We ran r²SCAN+rVV10 on SnSb2Te in R3m and found that its cell volume V (hexagonal axes) is 380.8 Å³, its number of atoms in the cell is 12 and its volume per atom is 31.73 Å³.
We ran BLYP on rutile HfO2 and found that its unit cell volume is 78.55 Å³, its number of atoms in the cell is 6 and its volume per atom is 13.09 Å³.
When Nb3B2 in P4/mbm is calculated with r2SCAN meta-GGA, the unit-cell volume is 127.0 Å³, the number of atoms in the cell is 10 and the volume per atom is 12.70 Å³.
We ran GFN1-xTB (tight binding) on YGa5N6 in Cm and found that its unit cell volume is 305.9 Å³ and its number of atoms in the cell is 24.
We ran r2SCAN meta-GGA on Li3GaO3 in C2221 and found that its volume of the conventional unit cell is 268.2 Å³ and its number of formula units Z is 4.
When Sc3Zn5 in I4/mmm is calculated with r2SCAN meta-GGA, the unit-cell volume is 272.3 Å³, the number of formula units Z is 2 and the volume per atom is 17.02 Å³.
We ran HSE06 hybrid DFT on Pb8Ti7SnO24 in Pm-3m and found that its cell volume is 490.0 Å³, its number of atoms in the cell is 40 and its volume per atom is 12.25 Å³.
When Mn5Fe2Ni3 in Cmmm is calculated with r2SCAN meta-GGA (remark: doubtful: this method may have relaxed the cell to another structure than the given one), the unit cell volume is 254.6 Å³, the number of atoms in the cell is 20 and the volume per atom is 12.73 Å³.